Hg2 S1 Se2 Te1 Zn2 (R3m), periodic 2/2 multilayer | Stillinger-Weber (force field) | volume per atom: 25.8 Å³ per atom
Zn2ZrO4 (R-3m) | DFT-HSE06 | calculated band-gap energy: 4.16 eV
Fe1 K1 O3 (Fd-3m), double counting: following, kelvin: 600 | PBEsol+DMFT at 600 K with no U on the anions | share of the density of states projected onto magnetic ions at the poorer gap edge in dynamical mean-field theory (0 if there is no gap or a wide band sets it): 25 %
K2MoCl6 (Fm-3m) | revPBE | total magnetic moment per atom: 0.22 μB/atom
Zr2WC3 (I4/mmm) | MACE-MPA-0 (machine-learned potential) | wavenumber of the lowest-lying optical phonon at the Brillouin zone centre (negative if imaginary): 97.67 cm^-1
Ag1 Au1 Br4 (I4/mcm) | r2SCAN+rVV10 (remark: without LO-TO splitting) | top zone-centre optical mode: 230 cm^-1
S5 Sc4 Tb1 (R-3m) | r2SCAN with the coupling to phonons | electronic heat capacity coefficient γel (r2SCAN functional): 21.54 mJ/(mol K²)
Nb6 Zn1 Zr1 (P4mm) | DFT-r2SCAN | D_calc: 8.18 g/cm3 | electronic density of states at the Fermi level N(EF): 1.131 per eV per atom